Within GGA-PBE, w-BN (P63mc) is found to have a conduction-band effective mass of 0.42 m_e.
anatase TiO2 (at 3 GPa) was studied in GFN1-xTB (tight binding), where its lowest ω_opt(Γ) (< 0 if imaginary) equals -42.78 cm-1.
Pb2SeCl2 (P-3m1, no. 164) was studied in HSE, where its theoretical smallest direct band-gap energy E_g,dir equals 2.25 eV.
MgGa2Br8 (magnesium gallium bromide) (P-1, no. 2) was studied in r²SCAN+rVV10, where its theoretical bandgap energy equals 3.6 eV.
Within r²SCAN+rVV10, W3O4Cl8 (P1, no. 1) is found to have a heat of formation of -1.6 eV atom⁻¹.
Within r²SCAN+U, K2UReO6 (potassium uranium rhenium oxide) (Fm-3m, no. 225) is found to have a total magnetic moment per atom of 0.3 Bohr magnetons per atom.
Lu2VAsO8 (I-4m2, no. 119) was studied in PET-OMAD-S (machine-learned potential), where its K_0 equals 109 GPa.
Within r²SCAN, V3AsSe3 (P63/m, no. 176) is found to have a ρ_calc of 5.37 g cm⁻³, a formation energy ΔE_cp relative to the most competing phases of 59 meV/atom, an energy of cohesion of 4.36 eV atom⁻¹ and a N(E_F) of 0.54 per eV per atom.
Bi2Ti2O5Se2 (I4/mmm, no. 139) was studied in HSE, where its theoretical bandgap energy equals 1.7 eV.
Cs2Te2 (cesium telluride) (Pbam, no. 55) was studied in r²SCAN+rVV10, where its dimensionless Fröhlich parameter α (electrons) equals 2.98, its electron Fröhlich polaron binding energy E_pol equals 33.3 meV, its average energy of the polar LO modes equals 11 meV and its zero-frequency permittivity ε(0) used in polaron modelling equals 8.0.
Within r²SCAN, of the electrons alone, at long wavelengths, Bi2HgSe2Cl4 (P21/c, no. 14) is found to have a refraction index of 2.506 and a birefringence δ of 0.304.
CuAu-type In0.5Ga0.5P was studied in GGA-PBE, where its V/N equals 24 Å3/atom.
Within GGA-PBE, ilmenite-type LiNbO3 (R-3) is found to have a ρ_calc of 4.28 g cm⁻³, a formation energy ΔE_cp relative to the most competing phases of 18 meV/atom and an energy of cohesion of 6.15 eV atom⁻¹. As measured, LiNbO3 (trigonal 3m, R3c) has a density of 4.64 g/cm³ (single crystal).
zinc-blende CdTe (F-43m) (+0.5% biaxial strain in the (001) plane) was studied in LDA, where its conduction-band effective mass equals 0.05 m_e. In experiments on unstrained CdTe (F-43m), the electron mass is 0.11 m_e (density-of-states).
the Sr-Ag-Sn compound SrAg2Sn2 (I4/mmm, no. 139) was studied in rev-vdW-DF2, where its DOS within ~0.2 eV of E_F equals 0.342 states/eV per atom.
Within GGA-PBEsol, SnSi5Ge5C (Pm) is found to have an average distance from Ge to its 4 nearest neighbors of 2.416 Å and an average distance from C to its 4 nearest neighbors of 2.126 Å.